Q: What does revPBE+D3 give for cubic La2O3 (space group Ia-3)?
A: The volume of the unit cell is 1460 Å³ and the number of formula units Z is 16.

Q: What does HSE06 give for SrO2 (space group I4/mmm, tetragonal)?
A: The volume of the unit cell is 83.85 Å³ and the number of formula units Z is 2.

Q: What does optPBE-vdW give for Zn2MgSr (space group Amm2, orthorhombic)?
A: The volume of the unit cell is 204.7 Å³ and the number of formula units Z is 2.

Q: What does LDA give for TiNbW2S4Se4 (space group P-6m2)?
A: The volume of the unit cell (12 atoms) is 223.8 Å³ and the volume per atom is 18.65 Å³.

Task: estimate the PBEsol result for IrCo3Ti4Ge4 (space group Pm, monoclinic).
Answer: volume of the unit cell 165.4 Å³ and number of atoms in the cell 12

Q: What does PET-MAD-S 1.6 (machine-learned potential) give for Nb2Ti2C3N (space group I4/mmm, tetragonal)?
A: The volume of the unit cell (16 atoms) is 170.4 Å³.

Task: estimate the AM05 result for Rb2NaP (space group P63/mmc).
Answer: volume of the unit cell 271.5 Å³ and number of atoms in the cell 8

Q: What does HSE12 give for AlNb2C (space group R3m, rhombohedral)?
A: The volume of the unit cell (hexagonal axes, Z = 3) is 171.9 Å³ and the volume per atom is 14.33 Å³.

Q: What does r2SCAN give for La2MgGeN (space group P4/mmm)?
A: The volume of the unit cell (Z = 1) is 111.9 Å³ and the volume per atom is 22.38 Å³.

Task: estimate the r²SCAN+rVV10 result for MoAu2S4 (space group P2_1/m, monoclinic).
Answer: volume of the unit cell (Z = 8) 1170 Å³

Q: What does LDA give for Sc2RhLi (space group Fm-3m, cubic)?
A: The volume of the unit cell is 263.1 Å³ and the number of formula units Z is 4.

Q: What does PET-OMAD-S (machine-learned potential) give for Ta3VSi4 (space group Pmm2, orthorhombic)?
A: The volume of the unit cell (8 atoms) is 119.5 Å³.

Task: estimate the PBEsol result for GdSb2O4Cl (space group P4/mmm, tetragonal).
Answer: volume of the unit cell 123.5 Å³ and number of formula units Z 1

Q: What does r2SCAN give for TbOF (space group P4/nmm, tetragonal)?
A: The volume of the unit cell (Z = 2) is 71.49 Å³.

Task: estimate the PET-OMAD-S+D3(BJ) (machine-learned potential) result for CdHgBr4 (space group C2/m).
Answer: volume of the unit cell 325.6 Å³, number of atoms in the cell 12 and volume per atom 27.14 Å³

Q: What does HISS+SOC give for V2Ni (space group P-3m1)?
A: The volume of the unit cell is 72.18 Å³ and the number of atoms in the cell is 6.

Q: What does PBE give for ordered InGa0.5Al0.5S3 (space group R3, rhombohedral)?
A: The volume of the unit cell (hexagonal axes, 30 atoms) is 626.4 Å³.

Task: estimate the MACE-MPA-0 (machine-learned potential) result for Ba2KO6Br (space group R-3, rhombohedral) (remark: doubtful).
Answer: volume of the unit cell (hexagonal axes) 463.6 Å³ and number of atoms in the cell 30

Q: What does PBEsol give for ZnTe (space group F-43m, cubic)?
A: The volume of the unit cell is 222.3 Å³ and the number of atoms in the cell is 8.

Task: estimate the LDA result for NbMo (space group R-3m).
Answer: volume of the unit cell (hexagonal axes) 98.42 Å³ and number of formula units Z 3

Task: estimate the LDA result for PtMnSb (space group F-43m, cubic).
Answer: volume of the unit cell (12 atoms) 228.5 Å³ and volume per atom 19.04 Å³

Task: estimate the MACE-MPA-0 (machine-learned potential) result for half-Heusler BiPtLu.
Answer: volume of the unit cell 292.9 Å³, number of atoms in the cell 12 and volume per atom 24.41 Å³

Q: What does r2SCAN give for NaAsP2Se6 (space group R3)?
A: The volume of the unit cell (hexagonal axes) is 797.1 Å³, the number of atoms in the cell is 30 and the volume per atom is 26.57 Å³.

Task: estimate the HSE06 result for ordered AgIn0.5Ga0.5SeTe (space group C2, monoclinic).
Answer: volume of the unit cell (16 atoms) 472.8 Å³

Q: What does PET-OMat-S (machine-learned potential) give for NiLiSSe (space group P3m1, trigonal)?
A: The volume of the unit cell (4 atoms) is 62.50 Å³.

Task: estimate the LDA result for TiTcSi (space group P-62m).
Answer: volume of the unit cell (9 atoms) 123.2 Å³

Task: estimate the r2SCAN result for RuCu5Ni4Co4 (space group Pm, monoclinic) (remark: doubtful).
Answer: volume of the unit cell (Z = 1) 156.9 Å³ and volume per atom 11.21 Å³

Q: What does r2SCAN give for Mg3Pt17Ga4 (space group I4/mmm)?
A: The volume of the unit cell (Z = 2) is 721.4 Å³.

Task: estimate the PET-OMat-S (machine-learned potential) result for PtRhMo4Nb2 (space group Pmmm, orthorhombic).
Answer: volume of the unit cell 129.2 Å³ and number of formula units Z 1

Task: estimate the r²SCAN+rVV10 result for Zr2TeSe2 (space group Immm, orthorhombic).
Answer: volume of the unit cell (10 atoms) 248.5 Å³

Q: What does SevenNet-0+D3(BJ) (machine-learned potential) give for PbSrF4 (space group P4/nmm, tetragonal)?
A: The volume of the unit cell is 197.0 Å³, the number of formula units Z is 2 and the volume per atom is 16.41 Å³.

Q: What does r²SCAN+rVV10 give for In4Ag2Sc (space group P4/mmm, tetragonal)?
A: The volume of the unit cell (Z = 1) is 151.7 Å³ and the volume per atom is 21.67 Å³.